Computed values

Calculations on ZnCrRhO4 [Imma] (at 600 kelvin) with r2SCAN+U yield a lattice thermal conductivity κL in the a direction of 20 W/(m K), a lattice thermal conductivity κl in the b direction of 23 W/(m K) and a lattice thermal conductivity along the c axis of 20 W/(m K).